Calculated properties

Formula	Symmetry	Functional	Energy of formation [eV per atom]
C$_{4}$H$_{14}$Al$_{2}$N$_{2}$O$_{10}$P$_{2}$	P2$_{1}$/c, #14	r2SCAN+rVV10	-1.30